ScB₃N₄ (Amm2), Imm2 ordering
functional: GGA-PBEsol
remark: doubtful: a label or description may not fit the structure that was computed
absorption index k at 193 nm: 1.113